Simulation summary

Within DFT-r2SCAN, SrRh4Zn8 (I4/mmm) is found to have an energy above hull of 31 meV/atom, a cohesive energy of 3.12 eV/atom, a states at Fermi level of 0.34 per eV per atom, an unenhanced Sommerfeld coefficient of 10.4 mJ/(mol K²) and a density of 8.29 g/cm³.